{"formula": "RbScTe2", "sg": "R-3m", "xc": "r2SCAN", "mean atomic volume [Å³ per atom]": 34.4}
{"formula": "Ba2SmMgN3", "sg": "C2/m", "xc": "r2SCAN", "mean atomic volume [Å³ per atom]": 21.3}